DFT results

the study of doping limits (r²SCAN, against HSE06's band edges) gives Ga2SeSi in I-42d, no. 122 an n-type doping limit below the CBM of 0.49 eV, a p-type pinning level E_pin − E_VBM of 0.33 eV and a higher of the two doping limits, each measured into the gap from its band edge of 0.49 eV.
the study of doping limits (r²SCAN+rVV10, against HSE06's band edges) predicts that Cu2HgSnTe2S2 in C2 has an n-type doping limit below the CBM of 0.21 eV and a p-type pinning level E_pin − E_VBM of -0.02 eV.
the study of doping limits (r²SCAN, against HSE06's band edges) gives CdBeS2 in Pna21 an n-type doping limit below the CBM of 0.45 eV and a p-type pinning level E_pin − E_VBM of -0.09 eV.
the study of doping limits (r²SCAN+rVV10, against HSE06's band edges) predicts that GaSbTeZn in R3m, no. 160 has an n-type doping limit below the CBM of 0.34 eV.
the study of doping limits (r²SCAN+rVV10, against HSE06's band edges) predicts that As2Ga4GeTe in I-42m, no. 121 has an n-type doping limit below the CBM of 0.51 eV and a p-type pinning level E_pin − E_VBM of 0.11 eV.